DFT results

InSnTe (R-3m)
functional: r²SCAN+rVV10
bulk modulus B: 27 GPa

Sc2RuGa3 (R-3m)
functional: r2SCAN meta-GGA
zz component of the Sc electric-field-gradient tensor in its principal axis system: 1.33 ×10²¹ V/m²
quadrupole asymmetry parameter for scandium: 0.00
Sc quadrupolar coupling magnitude: 7.08 MHz
position of the highest-frequency peak in the scandium NQR spectrum: 1.52 MHz
zz component of the Ru electric-field-gradient tensor in its principal axis system: 3.77 ×10²¹ V/m²
quadrupole asymmetry parameter for ruthenium: 0.00

fcc Ar (Fm-3m)
functional: HSEsol
remark: doubtful: the result may owe much to the strain of another method's geometry
directionally averaged hole effective mass (harmonic mean): 3.741 m_e

ZnMn(CO<sub>3</sub>)<sub>2</sub> (R-3)
functional: r²SCAN+U
average frequency weighted by the Zn partial VDOS: 165 cm-1
average frequency weighted by the Mn partial VDOS: 184 cm-1
average frequency weighted by the C partial VDOS: 1015 cm-1
average frequency weighted by the O partial VDOS: 529 cm-1

NaSnH (Ama2)
functional: HSE06 hybrid DFT
remark: doubtful
computed E<sub>gap</sub>: 0.24 eV

BaAu<sub>2</sub> (P6/mmm)
functional: r2SCAN meta-GGA
real part of the relative permittivity at 633 nm: 0.06
imaginary part of the relative permittivity at 633 nm: 18

NpB<sub>2</sub>C (R-3m)
functional: r2SCAN meta-GGA
DOS at E<sub>F</sub> with SOC: 0.32 per eV per atom

CsUI<sub>6</sub> (R-3)
functional: r²SCAN+U
energy above hull (E<sub>hull</sub>): 18 meV/atom
crystal density: 4.90 g/cm³

double perovskite Sr<sub>2</sub>InTaO<sub>6</sub>, lanthanum substituting for strontium (La<sub>Sr</sub>)
functional: r²SCAN with HSE06 band edges
no. of unpaired e⁻ (charge +1): 0.00
no. of unpaired e⁻ (charge 0): 1
no. of unpaired e⁻ (charge -1): 0.00

cubic TbHg(110) covered by pyrite-type PdSb<sub>2</sub>(110)
functional: r²SCAN+rVV10
work of interfacial separation: 2.46 J m⁻²
shortest film–substrate distance: 2.88 angstrom
contact potential difference Φ(film) − Φ(substrate): 0.79 eV

ScAl<sub>5</sub>N<sub>6</sub> (P31m), neutral vacancy on the aluminum sublattice (V<sub>Al</sub>) (site 1 of 2), 36 atoms per supercell
functional: CAM-B3LYP
remark: doubtful
computed max. energy gap near E<sub>F</sub>: 4.398 eV

Cs<sub>4</sub>CdP<sub>2</sub> (R-3m)
functional: r²SCAN+rVV10
mean atoms-in-molecules (AIM) basin volume for Cs: 43.1 Å3
mean atoms-in-molecules (AIM) basin volume for Cd: 33.5 Å3
mean atoms-in-molecules (AIM) basin volume for P: 46.1 Å3

NaLi5Sn4 (R3m)
functional: r²SCAN + spin-orbit coupling
remark: The undoped crystal's own electrons and holes change the coefficient by 10 μV/K or more up to 10²¹ per cm³ at 300 K, up to 10²¹ at 600 K and up to 10²¹ at 900 K, and the second set's often at heavier doping and lower temperature too. Those values, of which some even have their sign reversed, hang on the overlap, and on giving electrons and holes the same relaxation time. r2SCAN can close a real gap. HSE06 gives these bands no gap
thermopower S (undoped, a direction, 300 K): -13 uV/K
thermopower S (undoped, a direction, 600 K): -25 uV/K
thermopower S (undoped, a direction, 900 K): -33 uV/K
Seebeck coefficient S<sub>c</sub> of the undoped material at 300 K: -6 uV/K
Seebeck coefficient S<sub>c</sub> of the undoped material at 600 K: -5 uV/K

ScTa<sub>5</sub>C<sub>6</sub> (C2/m)
functional: r2SCAN meta-GGA
real part of the relative permittivity at 633 nm: -4.3
imaginary part of the relative permittivity at 633 nm: 7.3

hexagonal WSe<sub>2</sub>(0001) covered by tetragonal TmOI(001)
functional: r²SCAN+rVV10
work of interfacial separation: 0.255 J m⁻²
shortest film–substrate distance: 3.90 angstrom
interface dipole potential step ΔV: -0.0908 eV

Y<sub>2</sub>ScPt<sub>2</sub>In<sub>3</sub> (Amm2)
functional: r2SCAN meta-GGA
zz component of the Y electric-field-gradient tensor in its principal axis system: 6.88 ×10²¹ V/m²
quadrupole asymmetry parameter for yttrium: 0.45
zz component of the Sc electric-field-gradient tensor in its principal axis system: 3.68 ×10²¹ V/m²
quadrupole asymmetry parameter for scandium: 0.27
Sc quadrupolar coupling magnitude: 19.6 MHz
position of the highest-frequency peak in the scandium NQR spectrum: 4.16 MHz